DFT results

r2SCAN predicts that Sr₆CaHf(BO₃)₆ (space group R-3) has an elastic compliance sum S11 + S12 at 0 K of 8.41 1/TPa, a compliance coefficient S13 (0 K) of -2.24 1/TPa and a compliance coefficient S33 (0 K) of 7.96 1/TPa.
r2SCAN gives tetragonal YOF (space group P4/nmm) an elastic compliance sum S11 + S12 at 0 K of 3.15 1/TPa, a compliance coefficient S13 (0 K) of -0.77 1/TPa and a compliance coefficient S33 (0 K) of 4.36 1/TPa.
r2SCAN predicts that TaRu₇ (space group P-6m2) has an elastic compliance sum S11 + S12 at 0 K of 1.66 1/TPa, a compliance coefficient S13 (0 K) of -0.53 1/TPa and a compliance coefficient S33 (0 K) of 2.04 1/TPa.
r2SCAN gives WRu3 (space group P-6m2) an elastic compliance sum S11 + S12 at 0 K of 1.57 1/TPa, a compliance coefficient S13 (0 K) of -0.50 1/TPa and a compliance coefficient S33 (0 K) of 1.96 1/TPa.
r2SCAN gives TiCuSi (space group Pnma) a compliance coefficient S11 (0 K) of 5.19 1/TPa, a compliance coefficient S22 (0 K) of 7.59 1/TPa, a compliance coefficient S33 (0 K) of 5.15 1/TPa, a compliance coefficient S12 (0 K) of -2.75 1/TPa, a compliance coefficient S13 (0 K) of -0.06 1/TPa and a compliance coefficient S23 (0 K) of -2.96 1/TPa.